First-principles data

We ran r2SCAN on a molybdenum dopant on a copper site (Mo_Cu) in Cu3AsS4 (P-43m, cubic) (1 in 12) and found that its density of states N(E) averaged over approximately EF ± 0.4 eV is 0.340 states/eV per atom.
When Ru (Fm-3m) is calculated with LDA, the density of states N(E) averaged over approximately EF ± 0.4 eV is 1.049 states/eV per atom.